Calculated properties

RbAgCdSe₂ in Cmme / r2SCAN+rVV10 / electrons per atom (filled shells, Se 4p): 5.1 / band centre from the valence band top (filled shells, Se 4p): -1.95 eV
LiAlSiO₄·H₂O in Pna2₁ / DFT-r2SCAN / electrons per atom (filled shells, Al 3p): 0.7 / band centre from the valence band top (filled shells, Al 3p): -3.40 eV / electrons per atom (filled shells, H 1s): 0.4 / band centre from the valence band top (filled shells, H 1s): -6.68 eV / electrons per atom (filled shells, Si 3p): 0.9 / band centre from the valence band top (filled shells, Si 3p): -3.89 eV
Ba2Pd3P3 in Immm / DFT-r2SCAN / electrons per atom (filled shells, Ba 5p): 6.0 / band centre from the Fermi level (filled shells, Ba 5p): -13.14 eV / electrons per atom (filled shells, Pd 4d): 9.4 / band centre from the Fermi level (filled shells, Pd 4d): -3.00 eV / electrons per atom (filled shells, P 3p): 4.0 / band centre from the Fermi level (filled shells, P 3p): -3.43 eV
BaCaTaN₃ in Cmcm / DFT-r2SCAN / electrons per atom (filled shells, Ba 5p): 5.9 / band centre from the valence band top (filled shells, Ba 5p): -12.90 eV / electrons per atom (filled shells, Ta 5d): 2.8 / band centre from the valence band top (filled shells, Ta 5d): -3.07 eV / electrons per atom (filled shells, N 2p): 4.4 / band centre from the valence band top (filled shells, N 2p): -2.01 eV
Bi₂CoPd₃O₈ in P-1 / r2SCAN+U / electrons per atom (filled shells, Bi 6s): 1.8 / band centre from the Fermi level (filled shells, Bi 6s): -9.03 eV / electrons per atom (filled shells, Bi 6p): 1.4 / band centre from the Fermi level (filled shells, Bi 6p): -4.16 eV / electrons per atom (filled shells, Co 3d): 7.2 / band centre from the Fermi level (filled shells, Co 3d): -2.59 eV
CeCrZrO₆ in P4₂nm / r2SCAN+U / electrons per atom (filled shells, Ce 5d): 1.4 / band centre from the valence band top (filled shells, Ce 5d): -3.34 eV / electrons per atom (filled shells, Ce 4f): 0.9 / band centre from the valence band top (filled shells, Ce 4f): -1.59 eV / electrons per atom (filled shells, Cr 3d): 3.9 / band centre from the valence band top (filled shells, Cr 3d): -2.88 eV
La₃As₂O₇Cl in P4₂/mnm / DFT-r2SCAN / electrons per atom (filled shells, La 5d): 1.1 / band centre from the valence band top (filled shells, La 5d): -3.35 eV / electrons per atom (filled shells, La 4f): 0.2 / band centre from the valence band top (filled shells, La 4f): -2.45 eV / electrons per atom (filled shells, As 4s): 1.3 / band centre from the valence band top (filled shells, As 4s): -7.12 eV
Y₃Mg₂RhIr₂Zn in Amm2 / DFT-r2SCAN / electrons per atom (filled shells, Zn 3d): 10 / band centre from the Fermi level (filled shells, Zn 3d): -7.25 eV
MnCu₂Zn₈ in P-1 / DFT-r2SCAN / electrons per atom (filled shells, Mn 3d): 5.9 / band centre from the Fermi level (filled shells, Mn 3d): -2.97 eV / electrons per atom (filled shells, Cu 3d): 9.8 / band centre from the Fermi level (filled shells, Cu 3d): -3.53 eV / electrons per atom (filled shells, Zn 3d): 10 / band centre from the Fermi level (filled shells, Zn 3d): -7.94 eV
ZrRu2Si2 in I4/mmm / DFT-r2SCAN / electrons per atom (filled shells, Zr 4d): 2.8 / band centre from the Fermi level (filled shells, Zr 4d): -2.55 eV / electrons per atom (filled shells, Ru 4d): 7.5 / band centre from the Fermi level (filled shells, Ru 4d): -2.78 eV / electrons per atom (filled shells, Si 3p): 2.8 / band centre from the Fermi level (filled shells, Si 3p): -3.98 eV
Zr₃Fe₄Ge₄ in Immm / DFT-r2SCAN / electrons per atom (filled shells, Ge 4p): 3.2 / band centre from the Fermi level (filled shells, Ge 4p): -3.63 eV
Cr₃Ti(PO₄)₆ in P1 / r2SCAN+U / electrons per atom (filled shells, Cr 3d): 3.9 / band centre from the valence band top (filled shells, Cr 3d): -3.71 eV / electrons per atom (filled shells, Ti 3d): 1.9 / band centre from the valence band top (filled shells, Ti 3d): -4.13 eV / electrons per atom (filled shells, P 3p): 1.0 / band centre from the valence band top (filled shells, P 3p): -5.39 eV